We ran r²SCAN on MgGa4O7 (C2/c) and found that its molar heat capacity at constant volume at 50 K is 31 J/(mol K), its molar heat capacity at constant volume at 100 K is 89 J/(mol K), its molar heat capacity at constant volume at 200 K is 170 J/(mol K), its molar heat capacity at constant volume at 298 K is 218 J/(mol K), its molar heat capacity at constant volume at 600 K is 274 J/(mol K) and its molar heat capacity at constant volume at 1000 K is 289 J/(mol K).

We ran r2SCAN+U on CoSc2TiO6 (R3, rhombohedral) and found that its molar heat capacity at constant volume at 50 K is 16 J/(mol K), its molar heat capacity at constant volume at 100 K is 64 J/(mol K), its molar heat capacity at constant volume at 200 K is 147 J/(mol K), its molar heat capacity at constant volume at 298 K is 190 J/(mol K), its molar heat capacity at constant volume at 600 K is 232 J/(mol K) and its molar heat capacity at constant volume at 1000 K is 243 J/(mol K).

When Rb2CuVS4 (Fddd, orthorhombic) is calculated with r2SCAN+rVV10, the molar heat capacity at constant volume at 50 K is 69.6 J/(mol K), the molar heat capacity at constant volume at 100 K is 120.0 J/(mol K), the molar heat capacity at constant volume at 200 K is 164.0 J/(mol K), the molar heat capacity at constant volume at 298 K is 180.8 J/(mol K), the molar heat capacity at constant volume at 600 K is 194.4 J/(mol K) and the molar heat capacity at constant volume at 1000 K is 197.6 J/(mol K).

We ran r²SCAN on La2O2(O2) (C2/m, monoclinic) and found that its molar heat capacity at constant volume at 50 K is 21.6 J/(mol K), its molar heat capacity at constant volume at 100 K is 60.6 J/(mol K), its molar heat capacity at constant volume at 200 K is 106.8 J/(mol K), its molar heat capacity at constant volume at 298 K is 124.8 J/(mol K), its molar heat capacity at constant volume at 600 K is 142.2 J/(mol K) and its molar heat capacity at constant volume at 1000 K is 147.0 J/(mol K).

We ran r²SCAN on cubic Laves phase HfCr2 and found that its molar heat capacity at constant volume at 50 K is 16.8 J/(mol K), its molar heat capacity at constant volume at 100 K is 44.1 J/(mol K), its molar heat capacity at constant volume at 200 K is 64.5 J/(mol K), its molar heat capacity at constant volume at 298 K is 69.9 J/(mol K), its molar heat capacity at constant volume at 600 K is 73.5 J/(mol K) and its molar heat capacity at constant volume at 1000 K is 74.4 J/(mol K).

When YHfSbO6 (P-31c, trigonal) is calculated with r²SCAN, the molar heat capacity at constant volume at 50 K is 26.1 J/(mol K), the molar heat capacity at constant volume at 100 K is 68.4 J/(mol K), the molar heat capacity at constant volume at 200 K is 133.2 J/(mol K), the molar heat capacity at constant volume at 298 K is 170.1 J/(mol K), the molar heat capacity at constant volume at 600 K is 207.9 J/(mol K) and the molar heat capacity at constant volume at 1000 K is 217.8 J/(mol K).

When ordered Ge0.4375Si0.5625 (Pm, monoclinic) is calculated with r²SCAN, the molar heat capacity at constant volume at 50 K is 4.1 J/(mol K), the molar heat capacity at constant volume at 100 K is 10.0 J/(mol K), the molar heat capacity at constant volume at 200 K is 17.9 J/(mol K), the molar heat capacity at constant volume at 298 K is 21.1 J/(mol K), the molar heat capacity at constant volume at 600 K is 23.9 J/(mol K) and the molar heat capacity at constant volume at 1000 K is 24.6 J/(mol K).

When CuZn2MnS4 (I-42m, tetragonal) is calculated with r²SCAN, the molar heat capacity at constant volume at 50 K is 50.4 J/(mol K), the molar heat capacity at constant volume at 100 K is 105.6 J/(mol K), the molar heat capacity at constant volume at 200 K is 162.4 J/(mol K), the molar heat capacity at constant volume at 298 K is 180.8 J/(mol K), the molar heat capacity at constant volume at 600 K is 194.4 J/(mol K) and the molar heat capacity at constant volume at 1000 K is 197.6 J/(mol K).